Q: What does PBE+D3(BJ) give for CuBiO₂ (space group P4mm)?
A: The volume of the unit cell (4 atoms) is 56.54 Å³.

Q: What does DFT (PBEsol) give for In₂AlN₃ (space group P3̄m1)?
A: The volume of the conventional unit cell is 66.84 Å³, the number of atoms in the cell is 6 and the volume per atom is 11.14 Å³.

Q: What does r2SCAN meta-GGA give for LiBe₂(BO₃)F₂ (space group C2)?
A: The unit cell volume (36 atoms) is 360.0 Å³.

Q: What does r2SCAN meta-GGA give for Mn₃RhN antiperovskite?
A: The unit cell volume (5 atoms) is 60.55 Å³.

Q: What does r²SCAN+rVV10 give for Ag2MnO4Cl (space group P4/nmm)?
A: The volume of the unit cell (16 atoms) is 242.9 Å³.

Q: What does r2SCAN meta-GGA give for La₂AlSn (space group P2₁/m)?
A: The unit-cell volume is 248.9 Å³, the number of atoms in the cell is 8 and the volume per atom is 31.11 Å³.

Task: estimate the r²SCAN+rVV10 result for La3B2N4 (space group Immm).
Answer: cell volume V 254.3 Å³ and number of atoms in the cell 18

Q: What does r2SCAN meta-GGA give for LiMn₂SbO₆ (space group P312)?
A: The unit-cell volume is 215.4 Å³ and the number of formula units Z is 2.